First-principles data

DFT (r2SCAN) run on largely disordered SrTi/a-Al2O3 interface, interfacial oxygen 7 nm⁻² (remark: a learned potential made the glass; this method failed its lab check) finished: eWF = 3.280 eV